| formula | space group | method | result |
|---|---|---|---|
| GaReZn4 | F-43m | MACE-MPA-0 (machine-learned potential) | unit cell volume 334.3 Å³; number of atoms in the cell 24 |
| CaMgSe2 | P4/mmm | GGA-PBEsol | unit cell volume (4 atoms) 92.06 Å³ |